{"compound": "thorium dichloride (ThCl₂)", "space_group": "P3̄m1", "method": "DFT (PBEsol)", "resistivity at 300 K [μΩ cm]": 26.7}